* In$_{16}$O$_{17}$ in Amm2, orthorhombic: phonons at Γ and the response to a field (r2SCAN) static dielectric constant ε$_s$ (AMSET input) 10.5, polar phonon effective energy ħω_eff 60 meV